Computed values

r²SCAN gives monoclinic NbO₈P₂Tl (space group P2₁/c, #14) a cell volume (48 atoms) of 732.5 Å³. PET-MAD-S 1.6 (machine-learned potential) gives V7WMo4Pd4 (space group I4mm) a volume of the unit cell (Z = 2) of 464.6 Å³ and a volume per atom of 14.52 Å³. GGA-PBEsol predicts that monoclinic FH₄Na₅ (space group C2/m, #12) has a cell volume V (20 atoms) of 268.4 Å³. PBE+D3(BJ) gives hexagonal MoS₈SnW₂ (space group P6̄m2, #187) a unit-cell volume of 221.0 Å³, a number of atoms in the cell of 12 and a volume per atom of 18.42 Å³. r²SCAN+rVV10 predicts that monoclinic Al₉GaIn₂Sb₁₂ (space group Pm, #6) has a unit cell volume of 719.0 Å³ and a number of formula units Z of 1. GGA-PBEsol gives aluminum antimonide (AlSb) a volume of the conventional unit cell of 234.7 Å³ and a number of formula units Z of 4. r²SCAN predicts that hexagonal Ge₂Ni₃Pd₃Si (space group P6̄2m, #189) has a unit-cell volume of 117.5 Å³ and a number of formula units Z of 1. r²SCAN predicts that monoclinic Na₄O₈Pd₃Zn (space group C2/m, #12) has a volume of the unit cell (Z = 2) of 364.8 Å³ and a volume per atom of 11.40 Å³. r²SCAN+rVV10 gives monoclinic Li₂Pb₂S₃ (space group C2/c, #15) a cell volume V of 653.0 Å³, a number of formula units Z of 4 and a volume per atom of 23.32 Å³. r²SCAN predicts that monoclinic Cu₃Ni₃Sn₂ (space group Pm, #6) has a cell volume V (8 atoms) of 105.3 Å³. r²SCAN predicts that hexagonal BeGeV (space group P6₃/mmc, #194) has a volume of the unit cell of 73.98 Å³ and a number of atoms in the cell of 6. GGA-PBE predicts that rhombohedral Ag₃K₃P₂ (space group R3̄m, #166) has a unit cell volume (hexagonal axes, 24 atoms) of 657.8 Å³.